Simulation summary

ωB97X run on ZnSiN2 [R3m] finished: calculated electronic band gap = 7.3 eV
HSE06 run on La2WO6 [Pmn21], Cl on O's site, site 2a at 0 0.45 0.54 (remark: further charges may be stable) finished: charge-state transition level (+1/0) referenced to the VBM = 3.48 eV, charge-state transition level (+1/0) under the CBM = 0.86 eV
r2SCAN+rVV10 with HSE06 band edges run on BaMg2Bi2 (0001) on a Rb2Se (111) substrate finished: VBO (film − the substrate) = 1.97 eV
r2SCAN+rVV10 run on Sr2P2Se6 [P21/c, no. 14] finished: shear modulus μ = 16 GPa, modulus of elasticity in tension = 42 GPa
r2SCAN+U run on Cs2RbNpF8 [I-4m2, no. 119] finished: abs(m_spin) on Np (SOC) = 1.69 μB, total spin magnetic moment with spin-orbit coupling = 1.89 μB per formula unit
r²SCAN run on YTh3P4 [Pm-3m] finished: Y 4d contribution to N(E_F) in states per eV per Y atom = 0.50, Th 6d contribution to N(E_F) in states per eV per Th atom = 0.56, Th 5f contribution to N(E_F) in states per eV per Th atom = 0.31, P 3p contribution to N(E_F) in states per eV per P atom = 0.081
r2SCAN+U run on Sr2FeGaO5 [Cmc21] finished: c_v at 298 K = 0.480 J/(g K)
r²SCAN run on zirconium disilicide [P6222, no. 180] finished: bulk resistivity times mean free path along the axis where the product is largest = 17.9 ×10⁻¹⁶ Ω m²
r2SCAN+D3(BJ) run on Se4I4BrCl3 [P1, no. 1] (remark: doubtful) finished: CBM effective mass = 0.51 mₑ
r²SCAN run on SmCuP2 [I4/mmm, no. 139] finished: second-order elastic constant C11 = 210 GPa, second-order elastic constant C12 = 49.7 GPa, second-order elastic constant C13 = 70.1 GPa, second-order elastic constant C33 = 182 GPa, second-order elastic constant C44 = 74.2 GPa, second-order elastic constant C66 = 62.5 GPa
r2SCAN+rVV10 run on antimony(III) oxyfluoride [Pnma, no. 62] finished: mean atoms-in-molecules (AIM) basin volume for Sb = 18.3 Å^3, mean atoms-in-molecules (AIM) basin volume for O = 11.6 Å^3, mean atoms-in-molecules (AIM) basin volume for F = 13.3 Å^3
r²SCAN run on Ta2Nb5Cr [Pbam] finished: magnetic moment = 0.0 μB per atom
r2SCAN+U run on Fe10OF19 [Amm2] finished: effective density of states in the valence band at room temperature = 6.2e+20 per cm³, spacing between the uppermost valence band and the next one of like spin = 0.17 eV, energy separation between the spin-up and spin-down valence-band maxima = 0.18 eV
r2SCAN+U+rVV10 run on alpha-VO(HPO4)·2H2O finished: in-plane electron mass = 2.6 mₑ, DOS effective mass m_d* of the conduction band = 8.9 mₑ, effective density of states for electrons at room temperature = 6.7e+20 per cm³, energy distance to the next-lowest conduction band with the same spin orientation = 0.16 eV, m_h = 44 mₑ, in-plane hole effective mass m*_h,∥ = 30 mₑ
r2SCAN+rVV10, from the optical spectrum run on Cs6Hg4Cd [P63mc, no. 186] finished: plasma frequency of the Drude term = 1.16 eV
r2SCAN with HSE06 band edges run on Aurivillius-phase strontium bismuth tantalate [Cmc21, no. 36], V_Sr, in the growth that favours it most (remark: further charges may be stable) finished: formation energy ΔE_f with the Fermi level at the center of the bandgap = 1.13 eV